First-principles data

Within DFT (r2SCAN), Co2MoAl (P4/mmm) is found to have a formation energy of -0.2 eV per atom.
C28H22O2S4 (P2_1/c) (under 1.5 GPa pressure) was studied in r²SCAN+rVV10 (remark: doubtful: the cell isn't fully relaxed), where its effective mass of electrons equals 1.95 mₑ.
Within DFT (r2SCAN), the 193Ir Mössbauer parameters of HfNiIrGa (F-43m) is found to have an Ir Mössbauer shift δ (w.r.t. Ir metal) of 0.97 mm/s.
Within r²SCAN+rVV10, RbTmSnI6 (P312) (remark: 4f levels left out) is found to have an energy above the convex hull of 34 meV per atom, a mass per unit volume of 4.56 g/cc and a formation energy E_f calculated with spin–orbit coupling (SOC) of -1.226 eV per atom.
the MoNi3/InAlP2(110) contact was studied in r²SCAN with HSE06 band edges (remark: this method failed its lab check), where its Φ_Bn equals 0.99 eV and its Φ_Bp equals 1.24 eV.
CaAu2SiTe4 (I222) was studied in r²SCAN+rVV10, where its energy above the convex hull equals 96 meV per atom, its atomization energy per atom equals 3.53 eV per atom, its mass per unit volume equals 6.60 g/cc and its formation energy E_f calculated with spin–orbit coupling (SOC) equals -0.426 eV per atom.
Bi12CoO20 (I23) was studied in DFT (r2SCAN), where its bulk modulus K equals 62 GPa.
Within DFT (r2SCAN), Sc4InC2Bi (P-6m2) is found to have an elastic stiffness constant C11 of 192 GPa, an elastic stiffness constant C12 of 62.3 GPa, an elastic stiffness constant C13 of 41.8 GPa, an elastic stiffness constant C33 of 173 GPa and an elastic stiffness constant C44 of 47.4 GPa.
Within r²SCAN+rVV10, cubic C(100) on a trigonal CaMg2N2(0001) substrate is found to have a W_sep of 1.41 J m⁻² and a shortest interfacial contact distance of 2.19 Å.
CaZnSi3O8 (P-1) was studied in DFT (r2SCAN), where its elastic stiffness constant C45 equals -0.6 GPa, its elastic stiffness constant C46 equals -0.9 GPa and its elastic stiffness constant C56 equals -5.0 GPa.
C7H5N3S2 (P2_1/c) was studied in r²SCAN+rVV10, where its b-axis hole mass m_h,b equals 3.2 mₑ, its m_h at 17° to [001] equals 9.6 mₑ and its hole effective mass at 17° from the a* axis equals 23 mₑ.
Mo0.5W0.5Se2 on MoSSe was studied in r²SCAN+rVV10 with HSE06 band edges, where its conduction band offset ΔE_c (positive if lower in MoSSe) equals -0.0188 eV.
Within DFT (r2SCAN), Ti2Mo4Al3C3 (C2/c) is found to have a formation energy of -0.4 eV per atom.
SrMg5Ag2 (Immm) was studied in DFT (r2SCAN), where its ρλ figure of merit along the worst transport axis equals 13.9 ×10⁻¹⁶ Ω m².
A pair made of sulfur incorporated on the oxygen sublattice and sulfur incorporated on the oxygen sublattice in monoclinic HfO2 (P2_1/c) was studied in PBE0 (remark: S_O–S_O(+6) may not be converged; the host may rearrange around S_O–S_O(+6); a level of S_O–S_O may be missing), where its E(+4/+6) - E_VBM equals 1.65 eV.
amorphous HfO2 covered by crystalline Ta3Zr, with 2 O/nm² at the interface was studied in r²SCAN with HSE06 band edges (remark: a learned potential made the glass; doubtful), where its Φ_Bp equals 4.271 eV.
Within DFT (r2SCAN), Mn2Ru4GaGe (R-3m) is found to have an imaginary dielectric function ε_2 (interband only) at 0.5 eV of 26, an imaginary dielectric function ε_2 (interband only) at 0.75 eV of 28, an imaginary dielectric function ε_2 (interband only) at 1 eV of 36, an imaginary dielectric function ε_2 (interband only) at 1.25 eV of 33, an imaginary dielectric function ε_2 (interband only) at 1.5 eV of 29 and an imaginary dielectric function ε_2 (interband only) at 2 eV of 26.
SrAgF4 (I41/a) was studied in DFT (r2SCAN), where its energy above the convex hull equals 85 meV per atom, its atomization energy per atom equals 4.08 eV per atom and its mass per unit volume equals 5.04 g/cc.
Sr2Ag2Sn (C2/c) was studied in DFT (r2SCAN), where its electronic density of states N(E_F) with SO coupling equals 0.16 per eV per atom.
Within optB86b-vdW, indium incorporated on the tin sublattice in SnWO5 (C2) (site fraction 1/4) is found to have a total spin moment m_s of the cell of 1.001 μB and a max. atomic spin moment m_s of 0.578 μB.
Ni3Co3Te8 (R-3m) was studied in DFT (r2SCAN), where its elastic stiffness constant C11 equals 141 GPa, its elastic stiffness constant C12 equals 59.9 GPa, its elastic stiffness constant C13 equals 66.4 GPa, its elastic stiffness constant C33 equals 137 GPa, its elastic stiffness constant C44 equals 41.1 GPa and its elastic stiffness constant C14 equals -4.5 GPa.
Within r²SCAN+rVV10 with HSE06 band edges, antimony incorporated on the tin sublattice in MgSnAsP (I2_12_12_1) is found to have an E(0/+1) - E_VBM of 1.32 eV, an E_CBM - E(0/+1) of 0.39 eV, an E(-1/0) - E_VBM of 1.70 eV and an E_CBM - E(-1/0) of 0.01 eV.
CuMgP2O7 (P-1) was studied in DFT (r2SCAN), where its net magnetic moment μ equals 0.0 μ_B/atom.
monolayer MoTe2 on HfN(100) was studied in r²SCAN+rVV10, where its unrelaxed work of adhesion equals 1.560 J m⁻², its equilibrium interlayer distance d_eq equals 3.015 Å, its work function Φ of the contact equals 2.299 eV and its VL shift on addition of the two-dimensional layer equals 1.933 eV.
Sc6Pd5Ge (P2/m) was studied in DFT (r2SCAN), where its V_zz(Ge) equals 0.68 ×10²¹ V/m², its EFG asymmetry (Ge) equals 0.41, its abs(C_Q) for Ge equals 3.20 MHz and its highest Ge NQR frequency equals 0.527 MHz.
Nitrogen incorporated on the selenium sublattice in In3AsSe6 (P-1) (Wyck. 2i, x/a = 0.29, y/b = 0.34, z/c = 0.86) was studied in hybrid DFT (HSE06) (remark: further charges may be stable), where its E(0/+1) - E_VBM equals 0.09 eV, its E_CBM - E(0/+1) equals 1.32 eV, its E(-1/0) - E_VBM equals 0.16 eV and its E_CBM - E(-1/0) equals 1.26 eV.
Within DFT (r2SCAN), KTlBa2Br6 (R3) is found to have a lowest q = 0 optical phonon frequency ν_opt (minus sign if imaginary) of 33.42 cm⁻¹.
Within r²SCAN+rVV10, LiTlUTe3 (Cmcm) is found to have an electron occupation of the 6s subshell per thallium atom of 1.9, an occupied Tl 6s band centre relative to the VBM of -4.78 eV, an electron occupation of the 6p subshell per thallium atom of 1.0, an electron occupation of the 6d subshell per uranium atom of 2.5, an electron occupation of the 5f subshell per uranium atom of 2.9 and an occupied U 5f band centre relative to the VBM of -0.60 eV.
Within hybrid DFT (HSE06), Sr2(PO4)I (P2_1/c) is found to have a calculated min. direct gap of 5.37 eV, a calculated band gap with SOC of 5.09 eV and a calculated smallest same-k valence-to-conduction gap with SOC of 5.09 eV.
LiYbO2 (I4_1/amd) was studied in DFT (r2SCAN), where its V/N equals 12 Å³ per atom.
Within r²SCAN shifted to the HSE06 gap, LaVN3 (P1) is found to have a calculated absorption edge offset above E_g of 0.20 eV, a threshold energy for direct absorption of 10 per micrometer of 2.37 eV, a direct contribution to the absorption coefficient at 589 nm of 0.00 per μm and a maximum theoretical PV efficiency for a 0.5-micrometer-thick absorber (direct absorption only) of 15.7 %.
Ca7Tl2PbN2 (Cmmm) was studied in DFT (r2SCAN), where its imaginary dielectric function ε_2 (interband only) at 0.5 eV equals 9.3, its imaginary dielectric function ε_2 (interband only) at 0.75 eV equals 5.2, its imaginary dielectric function ε_2 (interband only) at 1 eV equals 3.7, its imaginary dielectric function ε_2 (interband only) at 1.25 eV equals 4.6, its imaginary dielectric function ε_2 (interband only) at 1.5 eV equals 8.8 and its imaginary dielectric function ε_2 (interband only) at 2 eV equals 15.